DFT results

When ZnSnAs2 (R3m) is calculated with r2SCAN+rVV10, the average on-site force constant of Zn is 103 N/m, the average on-site force constant of Sn is 162 N/m and the average on-site force constant of As is 148 N/m. We ran r2SCAN on RaIrPtO₆ (P-31m) and found that its N(E) within ~0.4 eV of EF is 0.572 states/eV per atom and its energy difference ΔE with respect to the P312 ordered configuration is 22.69 meV atom⁻¹. We ran r2SCAN on NbGaAl₂ (I-4m2) and found that its product of resistivity and electron mean free path along the least favourable axis is 134 ×10⁻¹⁶ Ω m². When a (0 0 1)-oriented surface of Cs₂HgO₂ (I4/mmm) (Cs termination above O, from the bulk band edges) is calculated with HSE06, the E_vac − E_VBM is 3.52 eV.